First-principles data

HSE06 run on silver aluminum silicide (Ag9Al5Si) (R3) finished: volume of the conventional unit cell (hexagonal axes, Z = 3) = 814.9 Å³
r²SCAN run on magnesium yttrium tin nitride (MgY2SnN4) (I-42m) finished: unit cell volume (16 atoms) = 258.8 Å³
r²SCAN+U run on sodium iron aluminum oxide (Na2FeAlO4) (P4_1) finished: unit cell volume = 421.8 Å³, number of formula units Z = 4
PET-OMAD-S (machine-learned potential) run on InGa4N2As3 (R3m) finished: cell volume (hexagonal axes) = 563.2 Å³, number of atoms in the cell = 30